Compound; Symmetry; Theory; Remark; Result
CrFe2LiO4; C2, no. 5; r²SCAN+U; -; "conventional cell volume 150.2 Å³; number of formula units Z 2"
BaHF; F-43m; LAK; -; "conventional cell volume (12 atoms) 250.3 Å³; volume per atom 20.86 Å³"
MnHfF6; R-3; r²SCAN+U; -; conventional cell volume (hexagonal axes, Z = 3) 388.6 Å³
In2Al4As5P; P3m1; PET-MAD-S 1.6 (machine-learned potential); -; "conventional cell volume 291.1 Å³; number of atoms in the cell 12"
CuAu-ordered GaInSb2; -; revTPSS; -; "conventional cell volume 127.3 Å³; number of formula units Z 1"
zinc blende strontia; F-43m, no. 216; DFT-LDA; -; "conventional cell volume 164.1 Å³; number of atoms in the cell 8"
titania-B; -; r²SCAN; -; conventional cell volume (Z = 8) 286.8 Å³
BaB3O6H; P21, no. 4; r²SCAN; -; "conventional cell volume (22 atoms) 255.4 Å³; volume per atom 11.61 Å³"
C5N4; R3c, no. 161; MACE-MPA-0+D3(BJ) (machine-learned potential); -; "conventional cell volume (hexagonal axes) 1096 Å³; number of formula units Z 6"
RuNi; P4/mmm; GGA-PBE; -; "conventional cell volume 24.91 Å³; number of formula units Z 1"
GaSiO3; P-31m, no. 162; MACE-MPA-0+D3(BJ) (machine-learned potential); -; "conventional cell volume (10 atoms) 115.8 Å³; volume per atom 11.58 Å³"
PtCo2Rh3Al6; Cmmm; GGA-PBEsol; -; conventional cell volume (24 atoms) 305.8 Å³
Zn2MgS2Se; F222, no. 22; GGA-PBE; -; "conventional cell volume 534.0 Å³; number of atoms in the cell 24"
CdAgLi2; F-43m, no. 216; rev-vdW-DF2; -; "conventional cell volume (16 atoms) 282.3 Å³; volume per atom 17.64 Å³"
dolerophanite (Cu2SO5); -; GGA-PBEsol; -; "conventional cell volume (Z = 4) 382.0 Å³; volume per atom 11.94 Å³"
Ga3Ru2La; P6/mmm, no. 191; MS2; -; conventional cell volume (6 atoms) 105.1 Å³
CsAsO3; Cmce, no. 64; r²SCAN; -; "conventional cell volume 1815 Å³; number of formula units Z 16"
B2NAs; C2/m, no. 12; PET-OMAD-S (machine-learned potential); doubtful: it relaxed to a cell whose proportions differ from the given one's by over 8%; "conventional cell volume 169.4 Å³; number of atoms in the cell 16"
Au4B; R-3m, no. 166; r²SCAN; -; "conventional cell volume (hexagonal axes) 489.1 Å³; number of atoms in the cell 30; volume per atom 16.30 Å³"
CuYBaSe3; P21/m, no. 11; HSE; -; conventional cell volume (Z = 2) 324.8 Å³
HfTa2Nb4N7; C2/m; GGA-PBE; -; "conventional cell volume 306.7 Å³; number of formula units Z 2"
boehmite (aluminium oxyhydroxide); Cmc21, no. 36; r²SCAN; -; "conventional cell volume 128.2 Å³; number of atoms in the cell 16; volume per atom 8.010 Å³"
CuAg2SbO4; P2/c, no. 13; r²SCAN+rVV10; -; conventional cell volume (32 atoms) 467.8 Å³
SrPd3Tl2; P6/mmm; r²SCAN; -; "conventional cell volume 131.5 Å³; number of formula units Z 1"